First-principles data

DFT (PBE) gives Cd2HgS2Se (space group P3m1, No. 156) a unit cell volume (Z = 1) of 165.9 Å³ and a volume per atom of 27.65 Å³. r2SCAN meta-GGA gives MgMnGe (space group P4/nmm) a cell volume of 105.1 Å³, a number of formula units Z of 2 and a volume per atom of 17.52 Å³. r2SCAN+rVV10 predicts that PbCa2Te3 (space group P4/nmm, No. 129) has a volume of the conventional unit cell (12 atoms) of 394.0 Å³. PET-OMAD-S (machine-learned potential) predicts that Zn5CdSTe4Se (space group Cm, No. 8) has a unit cell volume of 632.8 Å³, a number of formula units Z of 2 and a volume per atom of 26.37 Å³. PBE+D3 predicts that Sn4SeS7 (space group P3m1) has a cell volume V of 285.3 Å³ and a number of atoms in the cell of 12. r2SCAN+rVV10 predicts that SmPO4 (space group P21/c) has a unit-cell volume of 281.5 Å³ and a number of atoms in the cell of 24. r2SCAN+rVV10 predicts that Cu2GaS3 (space group Cc) has a volume of the conventional unit cell of 431.3 Å³, a number of formula units Z of 4 and a volume per atom of 17.97 Å³. r2SCAN+rVV10 predicts that UHgSr2S5 (space group Cmc21, No. 36) has a unit-cell volume (Z = 4) of 884.9 Å³.